At the DFT (LDA) level, α-germanium(II) selenide (space group Pnma) shows a cell volume V of 171.2 Å³, a number of formula units Z of 4 and a volume per atom of 21.39 Å³.
According to DFT (r2SCAN), monoclinic RbSc₅Te₇Se (space group Cm) has a conventional cell volume of 879.1 Å³ and a number of formula units Z of 2.
At the DFT (LDA) level, monoclinic CaLaAgSe₃ (space group P2₁/m) shows a unit-cell volume (Z = 2) of 294.1 Å³.
At the DFT (r2SCAN) level, tetragonal SrMg₈Pd₄ (space group I4/mmm) shows a conventional cell volume (Z = 2) of 510.6 Å³.
According to rev-vdW-DF2, trigonal InGaSTe (space group P3m1) has a unit cell volume of 229.8 Å³ and a number of formula units Z of 2.
At the PET-OMAD-S (machine-learned potential) level, trigonal InGa₂Bi₃ (space group P3m1) shows a unit cell volume (6 atoms) of 202.4 Å³.
According to SevenNet-l3i5 (machine-learned potential), Ir3Sn2S2 (space group R-3m) has a volume of the unit cell (hexagonal axes, 21 atoms) of 389.0 Å³.
According to DFT (r2SCAN), TiPd3Si3 (space group Cmc21) has a cell volume V (Z = 12) of 1210 Å³.
At the MACE-MPA-0 (machine-learned potential) level, orthorhombic Co₂IrSi₆ (space group Immm) shows a unit cell volume of 248.0 Å³ and a number of atoms in the cell of 18.
At the DFT (r2SCAN) level, tetragonal Cs₂CdF₄ (space group I4/mmm) shows a unit-cell volume (Z = 2) of 295.7 Å³.
At the PET-OMat-S (machine-learned potential) level, ZnCo2Ga (space group Fm-3m) shows a unit-cell volume (Z = 4) of 190.1 Å³ and a volume per atom of 11.88 Å³.
At the DFT (PBE) level, Ba2RuNbO6 (space group Fm-3m) shows a unit cell volume of 540.2 Å³ and a number of formula units Z of 4.
At the r2SCAN+rVV10 level, rhombohedral CaLuTe₂ (space group R3̄m) shows a volume of the unit cell (hexagonal axes) of 347.5 Å³, a number of atoms in the cell of 12 and a volume per atom of 28.96 Å³.
According to PET-OMat-S (machine-learned potential), tetragonal Al₂AsSb (space group P4̄m2) has a cell volume of 214.0 Å³, a number of formula units Z of 2 and a volume per atom of 26.75 Å³.
According to SOGGA, Sc2SnSe4 (space group C2/m) has a conventional cell volume of 355.2 Å³, a number of atoms in the cell of 14 and a volume per atom of 25.37 Å³.
At the SevenNet-l3i5+D3(BJ) (machine-learned potential) level, 19H-SiC (space group P3m1) shows a volume of the conventional unit cell (38 atoms) of 390.2 Å³.
At the DFT (r2SCAN) level, ReAl5 (space group Amm2) shows a unit cell volume (12 atoms) of 177.0 Å³ and a volume per atom of 14.75 Å³.
According to Stillinger-Weber (force field), orthorhombic HgCd₄S₃Se₂ (space group Imm2) has a unit-cell volume of 520.0 Å³ and a number of formula units Z of 2.
According to DFT (PBEsol), TiO2 (space group Pnma) has a unit-cell volume (Z = 4) of 198.5 Å³.
According to DFT (LDA), rhombohedral copper(I) gallium oxide (space group R3m) has a volume of the unit cell (hexagonal axes, Z = 3) of 138.2 Å³.
According to DFT (PBE), SrLaON (space group P21/c) has a conventional cell volume of 293.9 Å³, a number of atoms in the cell of 16 and a volume per atom of 18.37 Å³.
According to N12, monoclinic Ga₂Al₃P₅ (space group Cm) has a unit cell volume (20 atoms) of 395.5 Å³ and a volume per atom of 19.78 Å³.
According to PET-OMat-S (machine-learned potential), rhombohedral HfTiNi₃W (space group R3m) has a volume of the conventional unit cell (hexagonal axes, 18 atoms) of 259.7 Å³ and a volume per atom of 14.43 Å³.
According to DFT (r2SCAN), orthorhombic Na₂TlBO₃ (space group Pmmn) has a volume of the conventional unit cell of 189.6 Å³, a number of atoms in the cell of 14 and a volume per atom of 13.54 Å³.